{"formula": "Tl2GeAs2Te6", "sg": "P-3", "xc": "r2SCAN+rVV10", "unit cell volume (Z = 1) [Å³]": 355.5}
{"formula": "MnOF", "sg": "I-42d", "xc": "r2SCAN+U", "unit cell volume [Å³]": 258.5, "number of atoms in the cell": 24}
{"formula": "ordered In0.25Ga0.75Se0.75S0.25", "sg": "P3m1", "xc": "SevenNet-l3i5+D3(BJ) (machine-learned potential)", "unit cell volume (8 atoms) [Å³]": 201.0}
{"formula": "CaEuAl8", "sg": "Cmmm", "xc": "PBE", "unit cell volume (Z = 2) [Å³]": 423.1}
{"formula": "Ba3MoTc2O9", "sg": "C2/m", "xc": "r2SCAN+U", "unit cell volume [Å³]": 398.1, "number of atoms in the cell": 30, "volume per atom [Å³]": 13.27}
{"formula": "Sc6Sn2C", "sg": "Fm-3m", "xc": "mBEEF", "unit cell volume (Z = 4) [Å³]": 745.7, "volume per atom [Å³]": 20.71}
{"formula": "AgYGaSn", "sg": "Pmmm", "xc": "PBEsol", "unit cell volume (4 atoms) [Å³]": 83.02, "volume per atom [Å³]": 20.75}
{"formula": "SrSnTe2", "sg": "P212121", "xc": "PBE", "unit cell volume (16 atoms) [Å³]": 584.3, "volume per atom [Å³]": 36.52}
{"formula": "pyrite-type CdS2", "sg": "Pa-3", "xc": "r2SCAN", "unit cell volume [Å³]": 255.4, "number of formula units Z": 4}
{"formula": "Tb3Al6C6H2", "sg": "R-3m", "xc": "r2SCAN", "unit cell volume (hexagonal axes, 51 atoms) [Å³]": 630.4}
{"formula": "WRh4", "sg": "I4/m", "xc": "AM05", "unit cell volume [Å³]": 137.0, "number of atoms in the cell": 10, "volume per atom [Å³]": 13.70}
{"formula": "PdNi2InSb", "sg": "P3m1", "xc": "r2SCAN+rVV10", "unit cell volume (Z = 1) [Å³]": 80.73}